Computed values

| compound | space group | system | theory | remark | thermoelectric power at 900 K and a carrier density of 1e+18 cm⁻³ [μV/K] | thermoelectric power at 900 K and a carrier density of 1e+19 cm⁻³ [μV/K] | thermoelectric power at 900 K and a carrier density of 1e+20 cm⁻³ [μV/K] | thermoelectric power at 900 K and a carrier density of 1e+21 cm⁻³ [μV/K] |
|---|---|---|---|---|---|---|---|---|
| Cu1 K2 Se4 V1 | Fddd | mobile holes (h⁺) | HSE06 + SOC | - | 754 | 556 | 358 | 172 |
| F5 Sb1 Sr1 | Pbcm | mobile holes (h⁺) | r²SCAN + SOC | - | 796 | 598 | 400 | 210 |
| K2PtAs2 | Cmcm | holes | HSE06 + SOC | - | 112 | 441 | 288 | 75 |
| Nb1 Sb1 Si1 | P4/nmm | n-type carriers | HSE06 + SOC | - | -13 | -13 | -13 | -14 |
| Ca6 O17 P4 Sr1 | R-3m | mobile holes (h⁺) | r²SCAN + SOC | The holes are so heavy that they may hop rather than move in bands, which the calculation assumes | 816 | 617 | 418 | 213 |
| LuAlO3 perovskite | - | n-type carriers | HSE06 + SOC | - | -568 | -373 | -202 | -115 |
| As1 O6 Sr1 V1 | P-31c | mobile holes (h⁺) | HSE06 + SOC | The holes are so heavy that they may hop rather than move in bands, which the calculation assumes | 894 | 696 | 498 | 300 |
| half-Heusler YPdBi | - | n-type carriers | r²SCAN + SOC | The undoped crystal's own electrons and holes change the coefficient by 10 μV/K or more up to 10¹⁹ per cm³ at 300 K, up to 10²⁰ at 600 K and up to 10²⁰ at 900 K, and the second set's often at heavier doping and lower temperature too. Those values, of which some even have their sign reversed, hang on the gap, and on giving electrons and holes the same relaxation time. HSE06 gives these bands a gap of 0.12 eV | -23 | -35 | -136 | -135 |